{"formula": "In₆NbTi₅", "sg": "Immm", "xc": "r²SCAN", "total magnetic moment per atom [μ_B/atom]": 0.0}
{"formula": "Mn₅Si₃", "sg": "I4/mcm", "xc": "r²SCAN", "Fermi-level density of states [per eV per atom]": 0.50}
{"formula": "Rh₄CuCoTi₆", "sg": "I4/mmm", "xc": "HISS", "remark": "doubtful", "volume per atom [Å³/atom]": 15}
{"formula": "ZrMoSi", "sg": "Fmmm", "xc": "GGA-PBEsol", "lowest q = 0 optical phonon frequency ν_opt (minus sign if imaginary) [cm⁻¹]": 133.6, "electron-phonon mass enhancement parameter λ": 0.543, "300 K electron mean free path [nm]": 3.172}
{"formula": "BiBa₂TeO₆", "sg": "Fm3̄m", "xc": "r²SCAN", "calculated electronic band gap [eV]": 0.0}
{"formula": "IrTiF₅", "sg": "Cm", "xc": "r²SCAN+U", "D_calc [g/cm^3]": 4.53}
{"formula": "Bi2Sn2Te2S3", "sg": "P-3m1", "xc": "r²SCAN+rVV10", "C11 [GPa]": 85.6, "C12 [GPa]": 23.0, "C13 [GPa]": 22.8, "C33 [GPa]": 43.0, "C44 [GPa]": 20.2, "C14 [GPa]": -9.5}
{"formula": "TiRuO3", "sg": "R-3", "xc": "MACE-MPA-0 (machine-learned potential)", "remark": "doubtful: it relaxed to a cell whose proportions differ from the given one's by over 8%", "volume per atom [Å³/atom]": 11}
{"formula": "filled skutterudite Fe₄PrP₁₂", "xc": "GGA-PBE", "bulk modulus B0 [GPa]": 157}
{"formula": "AgLaBaTe₂Se", "sg": "Cmcm", "case": "for T = 300 K", "xc": "r²SCAN+rVV10", "lattice thermal conductivity κL [W/(m·K)]": 1.7, "isotope-pure lattice thermal conductivity (LTC) [W/(m·K)]": 1.7, "κ_lat (grain size 100 nm) [W/(m·K)]": 1.2, "phonon thermal diffusivity [mm²/s]": 1.4, "constant-volume heat capacity [MJ/(m³ K)]": 1.27, "Cv-weighted anharmonic phonon linewidth as % of frequency": 2.3}
{"formula": "a-Hf₁₆.₆₇Si₁₆.₆₇O₆₆.₆₇", "case": "Ruᵢ center, average over sites, Fermi level at the valence band maximum (VBM), relative to hcp Ru metal", "xc": "r²SCAN", "remark": "the same calculation in HSE06 failed its lab check; a learned potential made the glass", "formation energy in charge state +3 [eV]": -1.97, "formation energy in charge state +2 [eV]": -0.97, "formation energy in charge state +1 [eV]": 1.23, "formation energy in charge state 0 [eV]": 4.01}
{"formula": "La₃NOS₂", "sg": "C2/m", "xc": "MS-PBEl", "calculated electronic band gap [eV]": 2.3}
{"formula": "PtTeSe₄", "sg": "C2/m", "xc": "HSE", "calculated 1L band gap [eV]": 1.07}
{"formula": "Ba2CuIO6", "sg": "I4/mmm", "xc": "r²SCAN", "absorptance averaged over the solar spectrum in the opaque limit [%]": 80, "T_lum (film thickness 10 nm) [%]": 68, "width of the photon-energy range with hyperbolic dispersion [eV]": 0.00, "⟨ε2^inter⟩ (800–2500 nm)": 4.3}
{"formula": "HfBaN₂", "sg": "P4/nmm", "case": "Al_Hf center", "xc": "r²SCAN with HSE06 band edges", "PL band width W(300 K) for electron capture by the 0 state [eV]": 0.45}
{"formula": "β-Si3N4", "sg": "P63/m", "case": "O on N's site next to Si on N's site", "xc": "r²SCAN", "metastable (+2/+1) CTL above the VBM [eV]": 2.46, "metastable (+1/0) CTL above the VBM [eV]": 1.25, "metastable (-2/-3) CTL above the VBM [eV]": 4.91}
{"formula": "Rb2KTlBr6", "sg": "P21/c", "xc": "r²SCAN+rVV10", "avg. Bader charge (Rb) [e]": 0.86, "avg. Bader charge (K) [e]": 0.83, "avg. Bader charge (Tl) [e]": 1.19, "avg. Bader charge (Br) [e]": -0.62}
{"formula": "Ag2RhCl6", "sg": "R-3", "case": "sheet, 1 layer", "xc": "r²SCAN+D3(BJ)-ATM+SOC", "cleavage energy [J m-2]": 0.2}
{"formula": "NbFeMg₂O₆", "sg": "R3", "xc": "r²SCAN+U", "AFM ordering temperature (TN) [K]": 16, "T_MFA [K]": 20, "Weiss constant θ [K]": -32, "spin-wave bandwidth [meV]": 2.7, "maximum magnon velocity v_max [km s⁻¹]": 1.9, "min. magnon speed [km s⁻¹]": 1.0}
{"formula": "Yb2HfH8", "sg": "Imm2", "xc": "r²SCAN", "electron effective mass [mₑ]": 1.30}
{"formula": "monoclinic Cu₂SnS₃ (010)/monoclinic As₂Te₃ (001) heterojunction", "xc": "r²SCAN+rVV10 with HSE06 band edges", "valence-band edge of Cu₂SnS₃ above that of As₂Te₃ [eV]": -0.48, "conduction-band edge of Cu₂SnS₃ above that of As₂Te₃ [eV]": -0.54}
{"formula": "wurtzite ZnO", "sg": "P63mc", "case": "Mg on Zn's site next to S on O's site", "xc": "r²SCAN", "(+2/0) CTL above the VBM [eV]": -0.88}
{"formula": "MgCa₂As₂", "sg": "Cmc2₁", "case": "Al_Mg center, under the most favorable growth conditions for the defect", "xc": "r²SCAN+rVV10 with HSE06 band edges", "formation energy with the Fermi level at midgap [eV]": 0.13}
{"formula": "Mn2Fe5Al", "sg": "I4/mmm", "case": "neutral Fe vacancy, Fe-rich", "xc": "r²SCAN", "defect formation energy [eV]": 1.5}
{"formula": "Ca2PdCu", "sg": "Fm-3m", "xc": "GGA-PBEsol", "lowest q = 0 optical phonon frequency ν_opt (minus sign if imaginary) [cm⁻¹]": 66.55, "electron-phonon mass enhancement parameter λ": 0.339, "300 K electron mean free path [nm]": 10.59}
{"formula": "GaPt₆Ba₂Sb", "sg": "C2/m", "xc": "r²SCAN", "average atomic basin volume of barium from Bader analysis [Å³]": 26.0, "average atomic basin volume of platinum from Bader analysis [Å³]": 23.9, "average atomic basin volume of gallium from Bader analysis [Å³]": 14.0, "average atomic basin volume of antimony from Bader analysis [Å³]": 21.2}
{"formula": "Ni₂PbGeO₆", "sg": "R3", "xc": "HSE", "maximum magnitude of the atomic-sphere moment μ(Ni) [μ_B]": 1.70}
{"formula": "TiLa₃P₅", "sg": "P6₃/mcm", "xc": "r²SCAN", "volume-normalised absorption cross-section of a small spherical particle in water over 400–700 nm [μm²/μm³]": 13, "volume-normalised absorption cross-section of a small spherical particle in water over 700–1350 nm [μm²/μm³]": 4.5}
{"formula": "Ba2ZnHfSe5", "sg": "Cmc21", "xc": "r²SCAN+rVV10", "Hf quadrupolar coupling magnitude [MHz]": 1292, "highest Hf NQR frequency [MHz]": 272}
{"formula": "Co₄Mo", "sg": "I4/m", "xc": "GGA-PBEsol", "total magnetic moment per atom [μ_B/atom]": 0.7}
{"formula": "In₂AuRh", "sg": "P4/mmm", "xc": "r²SCAN", "remark": "metallic, and in good metals electrons carry most of the heat", "K/μ": 6.42, "speed of longitudinal sound waves [km s⁻¹]": 3.55, "transverse sound velocity [km s⁻¹]": 1.28, "Debye-averaged speed of sound [km s⁻¹]": 1.45, "Debye characteristic temperature [K]": 164, "minimum phonon thermal conductivity [W/(m·K)]": 0.49}
{"formula": "SnAgCa₂", "sg": "P4/mmm", "xc": "r²SCAN", "reflectance at a wavelength of 450 nm [%]": 48, "reflectance at a wavelength of 550 nm [%]": 48, "reflectance at a wavelength of 633 nm [%]": 55, "reflectance at a wavelength of 650 nm [%]": 57}